First-principles data

Crystal  Space group  System  Functional  Remark  Result
AlAsIn₂Se₃  Cm, no. 8  mobile electrons  HSE06+SOC  -  maximum S²σ/τ at 300 K 1.6 ×10¹⁰ W/(m K² s); maximum S²σ/τ at 600 K 5.3 ×10¹⁰ W/(m K² s); maximum S²σ/τ at 900 K 13 ×10¹⁰ W/(m K² s)
BaGaSbO5  C2/c  holes  HSE06+SOC  -  maximum S²σ/τ at 300 K 12 ×10¹⁰ W/(m K² s); maximum S²σ/τ at 600 K 17 ×10¹⁰ W/(m K² s); maximum S²σ/τ at 900 K 18 ×10¹⁰ W/(m K² s)
BaPt2P3  P21/c  holes  r²SCAN+SOC  The undoped crystal's own electrons and holes change the coefficient by 10 μV/K or more up to 10¹⁸ per cm³ at 300 K, up to 10²⁰ at 600 K and up to 10²⁰ at 900 K, and the second set's often at heavier doping and lower temperature too. Those values hang on the gap, and on giving electrons and holes the same relaxation time. r2SCAN usually makes a gap too narrow. HSE06 gives these bands a gap of 0.46 eV  maximum S²σ/τ at 300 K 10 ×10¹⁰ W/(m K² s); maximum S²σ/τ at 600 K 24 ×10¹⁰ W/(m K² s); maximum S²σ/τ at 900 K 29 ×10¹⁰ W/(m K² s)
AgNbO3  Pm-3m  holes  HSE06+SOC  -  maximum S²σ/τ at 300 K 18 ×10¹⁰ W/(m K² s); maximum S²σ/τ at 600 K 51 ×10¹⁰ W/(m K² s); maximum S²σ/τ at 900 K 74 ×10¹⁰ W/(m K² s)
FHHgO  P2₁2₁2₁, no. 19  positive charge carriers (holes)  HSE06+SOC  -  maximum S²σ/τ at 300 K 13 ×10¹⁰ W/(m K² s); maximum S²σ/τ at 600 K 30 ×10¹⁰ W/(m K² s); maximum S²σ/τ at 900 K 37 ×10¹⁰ W/(m K² s)
BiCa₄OSb  I4mm, no. 107  positive charge carriers (holes)  r²SCAN+SOC  The undoped crystal's own electrons and holes change the coefficient by 10 μV/K or more up to 10¹⁸ per cm³ at 900 K, and the second set's often at heavier doping and lower temperature too. Those values hang on the gap, and on giving electrons and holes the same relaxation time. r2SCAN usually makes a gap too narrow. HSE06 gives these bands a gap of 1.09 eV  maximum S²σ/τ at 300 K 4.2 ×10¹⁰ W/(m K² s); maximum S²σ/τ at 600 K 13 ×10¹⁰ W/(m K² s); maximum S²σ/τ at 900 K 21 ×10¹⁰ W/(m K² s)
cubic Br₆K₂Pt  Fm-3m, no. 225  mobile electrons  r²SCAN+SOC  The undoped crystal's own electrons and holes change the coefficient by 10 μV/K or more up to 10¹⁸ per cm³ at 900 K, and the second set's often at heavier doping and lower temperature too. Those values hang on the gap, and on giving electrons and holes the same relaxation time. r2SCAN usually makes a gap too narrow. HSE06 gives these bands a gap of 1.94 eV  maximum S²σ/τ at 300 K 8.1 ×10¹⁰ W/(m K² s); maximum S²σ/τ at 600 K 21 ×10¹⁰ W/(m K² s); maximum S²σ/τ at 900 K 33 ×10¹⁰ W/(m K² s)
AlB₁₄Li  Imma, no. 74  mobile electrons  r²SCAN+SOC  -  maximum S²σ/τ at 300 K 6.3 ×10¹⁰ W/(m K² s); maximum S²σ/τ at 600 K 17 ×10¹⁰ W/(m K² s); maximum S²σ/τ at 900 K 29 ×10¹⁰ W/(m K² s)
BaZnSn2F8  P-1  holes  HSE06+SOC  -  maximum S²σ/τ at 300 K 12 ×10¹⁰ W/(m K² s); maximum S²σ/τ at 600 K 22 ×10¹⁰ W/(m K² s); maximum S²σ/τ at 900 K 29 ×10¹⁰ W/(m K² s)
YAgS2  P3m1  holes  r²SCAN+SOC  -  maximum S²σ/τ at 300 K 19 ×10¹⁰ W/(m K² s); maximum S²σ/τ at 600 K 44 ×10¹⁰ W/(m K² s); maximum S²σ/τ at 900 K 73 ×10¹⁰ W/(m K² s)
ordered Ba₀.₅Ca₀.₅CO₃  P2₁/m, no. 11  mobile electrons  HSE06+SOC  -  maximum S²σ/τ at 300 K 12 ×10¹⁰ W/(m K² s); maximum S²σ/τ at 600 K 23 ×10¹⁰ W/(m K² s); maximum S²σ/τ at 900 K 29 ×10¹⁰ W/(m K² s)
NbS₄Tl₃  I-43m, no. 217  positive charge carriers (holes)  HSE06+SOC  -  maximum S²σ/τ at 300 K 26 ×10¹⁰ W/(m K² s); maximum S²σ/τ at 600 K 45 ×10¹⁰ W/(m K² s); maximum S²σ/τ at 900 K 54 ×10¹⁰ W/(m K² s)
CaO₆Si₂Zn clinopyroxene  -  positive charge carriers (holes)  r²SCAN+SOC  -  maximum S²σ/τ at 300 K 11 ×10¹⁰ W/(m K² s); maximum S²σ/τ at 600 K 18 ×10¹⁰ W/(m K² s); maximum S²σ/τ at 900 K 20 ×10¹⁰ W/(m K² s)
F₅GaSr  C2/c, no. 15  mobile electrons  r²SCAN+SOC  -  maximum S²σ/τ at 300 K 3.2 ×10¹⁰ W/(m K² s); maximum S²σ/τ at 600 K 8.8 ×10¹⁰ W/(m K² s); maximum S²σ/τ at 900 K 16 ×10¹⁰ W/(m K² s)
AgLuSi  P-62m, no. 189  positive charge carriers (holes)  r²SCAN+SOC  The undoped crystal's own electrons and holes change the coefficient by 10 μV/K or more up to 10²¹ per cm³ at 300 K, up to 10²¹ at 600 K and up to 10²¹ at 900 K, and the second set's often at heavier doping and lower temperature too. Those values, of which some even have their sign reversed, hang on the overlap, and on giving electrons and holes the same relaxation time. r2SCAN can close a real gap. HSE06 gives these bands no gap  maximum S²σ/τ at 300 K 2.5 ×10¹⁰ W/(m K² s); maximum S²σ/τ at 600 K 7.1 ×10¹⁰ W/(m K² s); maximum S²σ/τ at 900 K 12 ×10¹⁰ W/(m K² s)
BaO₃Ti  C222₁, no. 20  mobile electrons  HSE06+SOC  -  highest power factor normalised by the relaxation time at 600 K with a Seebeck coefficient of magnitude no less than 100 microvolts per K 8.3 ×10¹⁰ W/(m K² s)